Calculated properties

Hf2SiGe in P4/mmm by HSE -> unit cell volume 77.24 Å³, number of atoms in the cell 4, volume per atom 19.31 Å³
GeSi7 in Amm2 by CHGNet 0.3.0 (machine-learned potential) -> unit cell volume 333.4 Å³, number of formula units Z 2
SnPbSi2O8 in Cmmm by PET-OMat-S (machine-learned potential) -> unit cell volume 256.1 Å³, number of formula units Z 2
Ca2ZnSb2 in C2/m by SG4 -> unit cell volume (Z = 4) 524.7 Å³, volume per atom 26.23 Å³
ordered K0.2Li0.8Br in P21 by r²SCAN+rVV10 -> unit cell volume 551.6 Å³, number of atoms in the cell 20
WAl6Ge in Pm-3 by r²SCAN -> unit cell volume (8 atoms) 124.7 Å³, volume per atom 15.59 Å³
FeSi-type RuSi by r²SCAN -> unit cell volume (Z = 4) 104.2 Å³
La4Au2O in Cmce by r²SCAN -> unit cell volume 762.7 Å³, number of atoms in the cell 28
Cu3Si in I4/mmm by MS-B86bl -> unit cell volume (8 atoms) 92.50 Å³
CdAuAlO4 in R3m by MACE-MPA-0 (machine-learned potential) -> unit cell volume (hexagonal axes) 270.1 Å³, number of formula units Z 3, volume per atom 12.86 Å³
Zr5Nb3Cd2Al4 in Pmm2 by r²SCAN -> unit cell volume (14 atoms) 267.5 Å³
ordered InTe0.5Se0.5 in P3m1 by rev-vdW-DF2 -> unit cell volume 263.0 Å³, number of atoms in the cell 8
Mg3Ru2 in P4132 by GGA-PBEsol -> unit cell volume (Z = 4) 326.0 Å³, volume per atom 16.30 Å³
Th2RuHgPb2 in P63mc by r²SCAN -> unit cell volume (12 atoms) 333.2 Å³
Na2HgThS4 in P2/m by r²SCAN -> unit cell volume 188.7 Å³, number of atoms in the cell 8, volume per atom 23.59 Å³
TlNiGaF6 in P312 by PET-OMat-S (machine-learned potential) -> unit cell volume 150.4 Å³, number of atoms in the cell 9
Ba4SiGeTe8 in Pm by GGA-PBEsol -> unit cell volume 506.3 Å³, number of formula units Z 1, volume per atom 36.16 Å³
ZnGaPS in Pmm2 by HSE06+D3 -> unit cell volume 78.48 Å³, number of atoms in the cell 4
LuAg2 in I4/mmm by PBE0 -> unit cell volume (Z = 2) 123.6 Å³
Pd4S in P-421c by r²SCAN -> unit cell volume (Z = 2) 148.9 Å³
Na2AgBiS4 in P2 by GGA-PBEsol -> unit cell volume 342.9 Å³, number of formula units Z 2
CdSc3N in Pm-3m by MACE-MPA-0 (machine-learned potential) -> unit cell volume (Z = 1) 89.42 Å³
GeSb4STe6 in P-3m1 by r²SCAN+rVV10 -> unit cell volume (Z = 1) 365.7 Å³
MgTi2O5 in Pmmn by AM05 -> unit cell volume 193.3 Å³, number of formula units Z 2
RuIr5 in P4/mmm by PET-OMat-S (machine-learned potential) -> unit cell volume (Z = 1) 86.28 Å³
LiAgO in F-43m by GGA-PBEsol -> unit cell volume 149.6 Å³, number of atoms in the cell 12
PbBi2TiO6 in R3 by r²SCAN+rVV10 -> unit cell volume (hexagonal axes) 441.1 Å³, number of atoms in the cell 30
LiZn3SbO6 in R-3c by MACE-MPA-0 (machine-learned potential) -> unit cell volume (hexagonal axes, Z = 6) 798.8 Å³
TiCuAl2 in P4mm by AM05 -> unit cell volume 58.00 Å³, number of formula units Z 1
ordered Ta0.75Nb0.25C in Pmm2 by PET-OMat-S (machine-learned potential) -> unit cell volume 93.14 Å³, number of atoms in the cell 8
IrPd2Al2Pb in I4/mmm by r²SCAN -> unit cell volume 421.4 Å³, number of atoms in the cell 24
ordered Mg0.4Cd0.6O in R3m by MACE-MPA-0 (machine-learned potential) -> unit cell volume (hexagonal axes) 451.6 Å³, number of atoms in the cell 30